Computed values

Sr6PdCu (R-3)
functional: r2SCAN
bulk modulus: 17 GPa